Simulation summary

compound	symmetry	functional	result
Cu4Zn5Si	C2/m	r²SCAN	Cu 3d PDOS per atom integrated over occupied states 9.8; centre of gravity of the occupied Cu 3d states with respect to the Fermi energy -3.76 eV; Zn 3d PDOS per atom integrated over occupied states 10; centre of gravity of the occupied Zn 3d states with respect to the Fermi energy -7.69 eV; Si 3p PDOS per atom integrated over occupied states 3.7; centre of gravity of the occupied Si 3p states with respect to the Fermi energy -4.14 eV
ScIr3B2	P6/mmm	r²SCAN	Sc 3d PDOS per atom integrated over occupied states 1.8; centre of gravity of the occupied Sc 3d states with respect to the Fermi energy -2.45 eV; Ir 5d PDOS per atom integrated over occupied states 7.8; centre of gravity of the occupied Ir 5d states with respect to the Fermi energy -4.18 eV; B 2p PDOS per atom integrated over occupied states 2.6; centre of gravity of the occupied B 2p states with respect to the Fermi energy -5.74 eV
Ta2NbFe8Al	P3m1	r²SCAN	Al 3p PDOS per atom integrated over occupied states 2.6; centre of gravity of the occupied Al 3p states with respect to the Fermi energy -3.72 eV
La4IrAsS2	P2/m	r2SCAN+rVV10	La 5d PDOS per atom integrated over occupied states 2.0; centre of gravity of the occupied La 5d states with respect to the Fermi energy -3.04 eV; La 4f PDOS per atom integrated over occupied states 0.2; centre of gravity of the occupied La 4f states with respect to the Fermi energy -2.46 eV; Ir 5d PDOS per atom integrated over occupied states 8.0; centre of gravity of the occupied Ir 5d states with respect to the Fermi energy -2.67 eV